DFT results

[Boltzmann equation in the hybrid HSE06] Y5CuS4 in I4/m, No. 87, temperature: 300: mean relative phonon linewidth at 300 K (BTE, HSE06) = 0.70 %, κC/(κP + κC) at 300 K (phonon BTE, HSE06) = 0.71 %
[HSE] C17H15BrO4 in P-1, No. 2: calculated Eg^dir = 4.62 eV, bandgap calculated with spin–orbit coupling (SOC) = 4.62 eV
[r2SCAN+rVV10] BaCuSb in P63/mmc: wavelength of the dip in R(λ) = 410 nm, dip reflectance = 33 %
[r²SCAN] AgCuPO4 in I-4, No. 82: calculated electronic band gap = 0.68 eV
[r2SCAN+rVV10] cubic RbBr(100) grown on tetragonal SnO2(100): ideal work of separation = 0.448 J/m2, minimum distance across the interface d_min = 2.69 Å, potential step due to the interface dipole = -2.48 eV
[r2SCAN with HSE06 band edges] Y(CN2)F in P21/m, No. 11, V_N defect, Wyckoff 2e, x = 0.56, y = 0.25, z = 0.78, equilibrated with the competing phases the compound would decompose into (remark: further charges may be stable): defect formation energy of the +1 charge state for EF at the valence band edge = -0.68 eV, defect formation energy of the 0 charge state for EF at the valence band edge = 3.07 eV, defect formation energy of the -1 charge state for EF at the valence band edge = 7.23 eV
[r²SCAN] ZnTeO3 in Pbca: centre of the most intense infrared absorption band = 643 cm^-1, absolute infrared intensity of the most intense band = 501 km/mol, total infrared absorption intensity = 2979 km/mol, highest polar longitudinal optical phonon frequency = 783 cm^-1
[r²SCAN] Au5As in Amm2: hyperbolic bandwidth = 0.00 eV, avg. Im ε_inter for λ from 800 to 2500 nm = 55